Simulation summary

PBEsol+DMFT gives V2MoIr9 (P4/mmm) a maximum long-time d-shell magnetic moment in the paramagnetic phase of 0.217 Bohr magnetons, a maximum instantaneous local moment of a d shell of 1.827 Bohr magnetons and a quasiparticle mass enhancement factor m*/m_b of 1.123.

r²SCAN gives V₁₂WAl₃ (Pmmm, orthorhombic) an average Bader volume per V atom of 12.8 Å³, an average Bader volume per W atom of 22.0 Å³ and an average Bader volume per Al atom of 14.8 Å³.

r²SCAN predicts that Ba₈HfTi₇O₂₄ (I4mm, tetragonal) has an enthalpy of formation of -3.43 eV/atom.

r²SCAN+U predicts that Ga₄V₂O₉ (C2/m, monoclinic) (gap: own, wavelength: 589, thickness: 30) has a calculated offset of the absorption edge above E_g of 0.12 eV, a calculated Kane energy E_P of the lowest direct interband transition of 0.00 eV, a RI at 589 nm of 2.06 and a refractive-index anisotropy at 589 nm of 0.069.

r²SCAN+rVV10 shifted to the HSE06 gap predicts that Fr₄Ca₃Br₁₀ (I4/mmm, tetragonal) has a photon energy hν at the 1 per micron onset of direct absorption of 5.59 eV, a calculated absorption onset energy minus bandgap of 0.19 eV, a photon energy hν at the 10 per micron onset of direct absorption of 6.26 eV, an optical absorption coefficient for vertical transitions at a wavelength of 589 nm of 0.00 per μm and a limiting efficiency of a 0.5-micrometre-thick solar cell based on the direct absorption spectrum of 0.0 %.

r²SCAN gives monoclinic BiScO₃ (at 600 K) a phononic part of the thermal conductivity of 1.5 W/(m·K), a monoisotopic lattice thermal conductivity of 1.5 W/(m·K), a phonon thermal conductivity κ_ph in grains of size 100 nm of 1.4 W/(m·K), a phonon thermal diffusivity D_ph of 0.54 mm²/s, an isochoric volumetric heat capacity of 2.84 MJ/(m³ K) and a heat-capacity-weighted mean anharmonic linewidth relative to frequency (%) of 6.9.

r²SCAN+rVV10 gives K2Ag2Br5 (P4/mmm) a volume of 30.9 Å³/atom.

HSE gives the (001) surface plane of Nb₆Mo₅Pt (Immm, orthorhombic) (6.8 Å film) a DOS near E_F (about ±0.2 eV) of 0.736 states/eV per atom.

r²SCAN gives Ba₄PtAs (I4/mcm, tetragonal) a V_zz(Ba) of 4.23 ×10²¹ V/m², an asymmetry parameter of the electric field gradient at Ba of 0.55, a Ba quadrupolar coupling magnitude of 24.1 MHz, a highest nuclear quadrupole resonance frequency of barium of 12.7 MHz, a V_zz(As) of -0.52 ×10²¹ V/m² and an asymmetry parameter of the electric field gradient at As of 0.00.

r²SCAN predicts that CuAuSn (I4/mmm) has an a-axis resistivity at 300 K of 9.2 μΩ cm and a resistivity parallel to c at 300 K of 16 μΩ cm.

r²SCAN predicts that largely disordered AlBa on amorphous HfO2 (remark: a learned potential made the glass) has a metal work function after separation from the dielectric of 2.384 eV and a work of separation W_sep without relaxation of 2.329 J m⁻².

HSE06 with r²SCAN's spin-orbit shift predicts that WTeS on MoTeSe has a calculated E_g(MoTeSe) of 1.59 eV and a calculated E_g(WTeS) of 1.65 eV.

r²SCAN predicts that Mg2Ir3PtSn4 (P-4m2) has a calculated SOC-corrected band gap of 0.00 eV.

r²SCAN predicts that PtCuZn₂ (Pmmn, orthorhombic) has a 5d-projected electron count per Pt site in the occupied bands of 9.4, a Pt 5d-band center vs. E_F (occupied states) of -3.67 eV, a 3d-projected electron count per Cu site in the occupied bands of 9.8, a Cu 3d-band center vs. E_F (occupied states) of -3.16 eV, a 3d-projected electron count per Zn site in the occupied bands of 10 and a Zn 3d-band center vs. E_F (occupied states) of -7.67 eV.

HSE predicts that MgTiMoO6 (P42nm) has an electronic contribution to the dielectric constant of 5.82, a refractive index n of 2.41, a n_max − n_min of 0.083, a R (below E_g) of 0.171 and an α_e of 14.2 Å³ per formula unit.

HSE gives Sc on Zr's site next to interstitial F in monoclinic ZrO2 (P21/c) (remark: Sc_Zr–F_i(0) can rearrange into a lower defect; the host may rearrange around Sc_Zr–F_i(0); Sc_Zr–F_i can rearrange into a lower defect; the host may rearrange around F_i(0); F_i can rearrange into a lower defect) a complex binding energy for neutral defects (energy released on pairing) of 0.98 eV.

r²SCAN predicts that V₄WMn₅ (P4/mmm, tetragonal) has a reflectivity at 450 nm of 48 %, a reflectivity at 550 nm of 47 %, a reflectivity at 633 nm of 49 % and a reflectivity at 650 nm of 49 %.

r²SCAN predicts that BaPt2InGa (P4/nmm) has a width of the energy range where the principal components of Re ε differ in sign of 0.00 eV and an average imaginary part of the interband relative permittivity (800–2500 nm) of 34.

r²SCAN gives LiAlP4O12 (Pbcn) an electron effective mass m* of 0.56 mₑ.

r²SCAN+SOC predicts that RbK₂OBr (P4/mmm, tetragonal) has a valence-band spin-splitting energy of 0.00 meV, a spin-splitting parameter α of the valence band of 0.00 eV Å, a spin-orbit-induced spin splitting in the conduction band of 0.00 meV and a k-linear conduction-band spin-splitting coefficient of 0.00 eV Å.

GGA-PBEsol gives WRh₃Al₄ (Pmmm, orthorhombic) a min. optical phonon freq. at Γ (imag. as negative) of 80.97 1/cm.

r²SCAN gives Ca₃B₆O₁₁(OH)₂ (P-1, triclinic) an energy above the hull (EAH) of 0.0 meV atom⁻¹, a cohesive energy of the solid of 6.24 eV/atom and a density of 2.89 g cm⁻³.

r²SCAN+rVV10 gives Pb₄Te₂SeS (P2/m, monoclinic) an enthalpy of formation of -0.56 eV/atom.

r²SCAN gives YPtGeSi (Cmcm, orthorhombic) a N(E_F) with SOC of 0.26 per eV per atom.

r²SCAN+SOC gives orthorhombic antiperovskite Ba₃GeO (remark: The undoped crystal's own electrons and holes change the coefficient by 10 μV/K or more up to 10¹⁹ per cm³ at 600 K and up to 10²⁰ at 900 K, and the second set's often at heavier doping and lower temperature too. Those values hang on the gap, and on giving electrons and holes the same relaxation time. r2SCAN usually makes a gap too narrow. HSE06 gives these bands a gap of 0.57 eV) a Seebeck tensor component S_cc at 300 K without doping of 453 μV/K, a Seebeck tensor component S_cc at 600 K without doping of 228 μV/K and a Seebeck tensor component S_cc at 900 K without doping of 134 μV/K.

r²SCAN predicts that La₂In₃Al (Fmmm, orthorhombic) has an average Bader volume per La atom of 25.3 Å³, an average Bader volume per In atom of 30.7 Å³ and an average Bader volume per Al atom of 21.7 Å³.

r²SCAN+D3(BJ) gives a two-dimensional structure of Hf₅S₈Se₂ (C2/m, monoclinic) (2 layers) an E_vac − E_CBM of 5.07 eV.

HSE gives LiTaO₃ (Pnma, orthorhombic) a calculated energy band gap of 4.16 eV. Experiment gives LiTaO3 (R3c) a band gap of 4.7 eV.

r²SCAN+rVV10 with HSE06 band edges predicts that Fm-3m CaS(100) on R-3m RbLuS2(10-11), fit 2 has a valence band step from RbLuS₂ to CaS of 0.584 eV and a conduction band step from RbLuS₂ to CaS of 0.746 eV.

DD-RSH-CAM gives the hydrogen interstitial (Hᵢ) in Mg₂TeSe (P3m1, trigonal) a (1+/1-) transition level above the valence band of 1.87 eV and a (1+/1-) transition level below the conduction band of 1.51 eV.

r²SCAN predicts that YAlS₃ (Pnma, orthorhombic) (at 300 K) has a κ_lat (a axis) of 2.5 W/(m·K), a lattice thermal conductivity along the b axis of 2.4 W/(m·K) and a lattice thermal conductivity along the c axis of 2.2 W/(m·K).

r²SCAN predicts that Rb₂YPuO₆ (Fm-3m, cubic) (remark: without LO-TO splitting) has a top zone-centre optical mode of 752 1/cm.